First-principles data

r2SCAN0 predicts that orthorhombic Mg3V2O8 (magnesium orthovanadate) (space group Cmce) has a volume of the conventional unit cell of 560.6 Å³, a number of formula units Z of 4 and a volume per atom of 10.78 Å³.

rev-vdW-DF2 gives hexagonal RbIBr2 (rubidium dibromoiodide) (space group P6_3/mmc) a conventional cell volume (8 atoms) of 428.1 Å³.

DFT (PBEsol) gives L12 PdAu3 (space group Pm-3m) a unit cell volume (Z = 1) of 65.28 Å³.

rev-vdW-DF2 predicts that TiMnTe8 (space group P422) has a conventional cell volume (10 atoms) of 286.5 Å³.

r2SCAN+rVV10 predicts that monoclinic K3 Pr1 Se6 Tm2 (space group C2/m) has a unit cell volume of 690.2 Å³, a number of formula units Z of 2 and a volume per atom of 28.76 Å³.

r2SCAN meta-GGA gives TaNbS4 (space group P-3m1) a unit-cell volume of 122.2 Å³ and a number of atoms in the cell of 6.

r2SCAN meta-GGA gives rhombohedral Ir1 O2 Rb1 (space group R-3m) a unit cell volume (hexagonal axes) of 165.6 Å³ and a number of atoms in the cell of 12.

r2SCAN meta-GGA gives orthorhombic Co1 Ni3 Si4 Ta4 (space group Pmm2) a unit cell volume (Z = 1) of 179.8 Å³.

r2SCAN+rVV10 gives farringtonite Mg3(PO4)2 (space group P21/c) a cell volume of 312.8 Å³ and a number of formula units Z of 2.

rev-vdW-DF2 gives Sb3GaN2As2 (space group Cmm2) a conventional cell volume (Z = 2) of 364.7 Å³ and a volume per atom of 22.79 Å³.

PET-OMat-S (machine-learned potential) gives ordered Hf0.5Zr0.5O2 (space group P2_1/m) a unit cell volume (12 atoms) of 143.0 Å³ and a volume per atom of 11.91 Å³.

HSE06 hybrid DFT gives tetragonal CuBF4 (copper(I) tetrafluoroborate) (space group I-4) a volume of the conventional unit cell of 196.0 Å³, a number of formula units Z of 2 and a volume per atom of 16.33 Å³.